Q: What does GGA-PBEsol give for Ir2NiAg2 [R-3m]?
A: The unit cell volume (hexagonal axes, 15 atoms) is 215.0 Å³ and the volume per atom is 14.33 Å³.

Task: estimate the r²SCAN result for Pb<sub>17</sub>PtZr<sub>6</sub>Ti<sub>12</sub>O<sub>54</sub> [Pm, #6].
Answer: unit cell volume 1229 Å³, number of formula units Z 1 and volume per atom 13.66 Å³